Computed values

According to SevenNet-l3i5 (machine-learned potential), LaNb$_2$O$_6$ (space group C2/m) has a unit cell volume (18 atoms) of 264.9 Å³ and a volume per atom of 14.72 Å³. At the GGA-PBEsol level, ScZrCuZn (space group P4mm) shows a unit cell volume (Z = 1) of 68.99 Å³ and a volume per atom of 17.25 Å³. According to r²SCAN+D4, HS$_2$O$_4$Cl$_3$ (space group P$\bar{1}$) has a unit cell volume (20 atoms) of 374.2 Å³ and a volume per atom of 18.71 Å³. According to GGA-PBEsol, Pb$_2$Sn$_2$SeS$_3$ (space group Cmmm) has a unit cell volume of 406.0 Å³ and a number of atoms in the cell of 16. At the r²SCAN+rVV10 level, ReNCl$_5$ (space group P$\bar{1}$) shows a unit cell volume of 316.5 Å³, a number of atoms in the cell of 14 and a volume per atom of 22.61 Å³. At the GGA-PBEsol level, RaSr$_2$F$_6$ (space group I4/mmm) shows a unit cell volume (Z = 2) of 316.1 Å³. At the HSE06 hybrid DFT level, Sc$_2$In$_2$GaN$_5$ (space group R$\bar{3}$m) shows a unit cell volume (hexagonal axes) of 341.0 Å³ and a number of formula units Z of 3. According to r2SCAN meta-GGA, Ba$_2$TaO$_5$ (space group P$\bar{1}$) has a unit cell volume of 1299 Å³ and a number of atoms in the cell of 80. At the LDA+U level, LiCoO2 (space group P4/mmm) (remark: doubtful) shows a unit cell volume of 32.12 Å³ and a number of formula units Z of 1. At the GGA-PBEsol level, Cs2KAlCl6 (space group Fm-3m) shows a unit cell volume (40 atoms) of 1175 Å³ and a volume per atom of 29.38 Å³. According to r²SCAN+rVV10, ZnBe2S3 (space group P61) has a unit cell volume of 572.0 Å³ and a number of formula units Z of 6. According to SevenNet-l3i5 (machine-learned potential), TiW$_2$NbCo$_8$ (space group P3m1) has a unit cell volume of 147.0 Å³ and a number of formula units Z of 1. According to r²SCAN+rVV10, Cs$_2$LiScCl$_6$ (space group Fm$\bar{3}$m) has a unit cell volume (Z = 4) of 1054 Å³ and a volume per atom of 26.34 Å³. According to DFT-LDA, ZnHgSe2 (space group P3m1) has a unit cell volume of 199.0 Å³ and a number of formula units Z of 2. According to GGA-PBEsol, ZnInGaSeS$_2$Te (space group P1) has a unit cell volume of 177.0 Å³ and a number of atoms in the cell of 7. According to MACE-MPA-0 (machine-learned potential), Si$_2$As$_2$O (space group Cmc2$_1$) has a unit cell volume of 424.2 Å³, a number of formula units Z of 4 and a volume per atom of 21.21 Å³. According to optB88-vdW, TiWSi (space group P4/nmm) has a unit cell volume of 95.56 Å³ and a number of atoms in the cell of 6. At the r2SCAN meta-GGA level, Ni2In-type Rb$_2$S shows a unit cell volume of 196.2 Å³ and a number of atoms in the cell of 6. According to r²SCAN+rVV10, Tl$_2$Te$_3$O$_7$ (space group P$\bar{1}$) has a unit cell volume of 421.7 Å³ and a number of atoms in the cell of 24. According to r²SCAN+rVV10, KLaCd$_2$Te$_4$ (space group P$\bar{3}$m1) has a unit cell volume (8 atoms) of 293.4 Å³ and a volume per atom of 36.67 Å³. According to GGA-PBE, PbHgS$_2$ (space group P3m1) has a unit cell volume of 125.6 Å³ and a number of formula units Z of 1. At the r2SCAN meta-GGA level, Mg$_2$Cd$_3$S$_4$Se (space group I$\bar{4}$m2) shows a unit cell volume of 499.7 Å³, a number of formula units Z of 2 and a volume per atom of 24.98 Å³. According to DFT-LDA, Hf4C2SbP (space group P-6m2) has a unit cell volume of 124.2 Å³, a number of formula units Z of 1 and a volume per atom of 15.53 Å³. According to GGA-PBE, CoAl$_2$ (space group P$\bar{3}$m1) has a unit cell volume (3 atoms) of 41.07 Å³ and a volume per atom of 13.69 Å³.